Calculated properties

When Zr2Pt2GaBi (space group No. 122) is calculated with r²SCAN, the electron band mass is 0.84 m₀.

When Sr2BrClI2 (space group Cm) is calculated with HSE, the calculated band gap is 5.09 eV.

We ran r²SCAN on Sc2Ni2Rh4P (space group No. 139) and found that its magnitude of the Ni quadrupole coupling constant is 9.50 MHz, its highest Ni NQR frequency is 4.75 MHz, its Rh-site Vzz is -2.69 ×10²¹ V/m², its electric field gradient asymmetry η at the rhodium nucleus is 0.23, its P-site Vzz is 0.51 ×10²¹ V/m² and its electric field gradient asymmetry η at the phosphorus nucleus is 0.00.

When BaAg2GeSe2S2 (space group No. 5) is calculated with r2SCAN and r2SCAN+rVV10, the refractive index n for polarisation along θ = 60° from z, φ = 0° from x is 2.428, the refractive index n for polarisation along θ = 30° from z, φ = 180° from x is 2.586 and the nb is 2.659.

We ran r²SCAN on TiNbZnIn (space group Pmmm) and found that its worst-axis ρ0λ is 20.1 ×10⁻¹⁶ Ω m².

We ran r²SCAN on Ni4Zn3Ge (space group No. 139) (remark: metallic, and in good metals electrons carry most of the heat) and found that its K/G is 3.85, its speed of longitudinal sound waves is 5.08 km s⁻¹, its transverse acoustic velocity is 2.23 km s⁻¹, its vm is 2.52 km s⁻¹, its Debye characteristic temperature is 330 K and its minimum lattice thermal conductivity is 1.0 W/(m K).

When CuZn2F6 (space group P42/mnm) is calculated with r2SCAN shifted to the HSE06 gap, the long-wavelength index of refraction is 1.51, the high-frequency dielectric constant is 2.27, the n(589 nm) is 1.52, the zero-frequency electronic birefringence Δn(0) is 0.001, the birefringence at 589 nm is 0.001 and the Abbe value is 73.

We ran HSE on HfIrSn (space group No. 189) (remark: doubtful: it includes the strain energy of another functional's geometry) and found that its enthalpy of formation is -0.87 eV/atom.